Calculated properties

At the r2SCAN level, orthorhombic manganese cobalt boride (MnCo2B4) (space group #71) shows a density of 6.69 g/cm³, an energy above competing phases of 33 meV/atom, a cohesive energy of 5.63 eV/atom and a states at Fermi level of 0.30 per eV per atom.